* YAlTeO6 (P-31c), Al_Y center: r2SCAN with HSE06 band edges (remark: further charges may be stable) full width at half maximum of the emission band at room temperature for electron capture at charge +1 0.74 eV
* Ba2GaGeN (P21/m), (001) surface, ending in Ba over Ge: r2SCAN+rVV10 surface energy 0.7 J/m^2
* CaNb2O4(100)/orthorhombic barium titanate (010) stack: r2SCAN+rVV10 with HSE06 band edges valence band lineup (film measured from the substrate) 2.65 eV, conduction band lineup (film measured from the substrate) 1.22 eV
* CaNiCrO(PO4)2 (Pnma): r2SCAN+U theoretical min. direct gap 1.10 eV
* Fr2S3 (Cmc21): r2SCAN+rVV10 formation energy relative to the convex hull 0.0 meV per atom, density ρ 5.13 g/cm3, formation enthalpy with spin-orbit coupling -0.963 eV/atom
* Fm-3m NaCl(100) on R-3m Ba3V2O8(01-15), fit 3: r2SCAN+rVV10 W_sep 0.456 J/m^2, shortest nearest-neighbour distance across the interface 2.29 Å, interfacial dipole -0.0629 eV
* Sr5PtC2S2 (Cm): r2SCAN atomic volume 28 Å³/atom
* Co2TlSe2(101) surface (I4/mmm), 7.3 Å thick layer: BEEF-vdW density of states within about 0.2 eV of the Fermi energy 0.635 states/eV per atom, largest on-site spin moment 0.000 μ_B
* Ca4GeN4 (P21/c), Ge_i center, under the most favorable growth conditions for the defect: r2SCAN with HSE06 band edges (remark: further charges may be stable) formation energy in the +1 charge state with the Fermi level at the valence band maximum 2.09 eV, formation energy in the 0 charge state with the Fermi level at the valence band maximum 3.45 eV, formation energy in the -1 charge state with the Fermi level at the valence band maximum 5.30 eV, formation energy in the -2 charge state with the Fermi level at the valence band maximum 7.66 eV
* Rh3Ga2Al (P4/mmm): r2SCAN optical reflectivity R at 450 nm 46 %, optical reflectivity R at 550 nm 43 %, optical reflectivity R at 633 nm 43 %, optical reflectivity R at 650 nm 44 %
* SrCuInS3 (Cmcm): r2SCAN+SOC valence-band spin splitting 0.00 meV, valence-band spin-splitting constant 0.00 eV Å, spin-orbit-induced spin splitting in the conduction band 0.00 meV, spin-splitting coefficient αCB 0.00 eV Å
* NaTlS2 (R-3m): r2SCAN rms vibrational amplitude of sodium in the c direction at 298 K 0.133 Å, 298 K rms displacement ⟨u_⊥c²⟩^(1/2) of sodium atoms 0.144 Å, rms vibrational amplitude of thallium in the c direction at 298 K 0.129 Å, 298 K rms displacement ⟨u_⊥c²⟩^(1/2) of thallium atoms 0.100 Å, rms vibrational amplitude of sulfur in the c direction at 298 K 0.109 Å, 298 K rms displacement ⟨u_⊥c²⟩^(1/2) of sulfur atoms 0.113 Å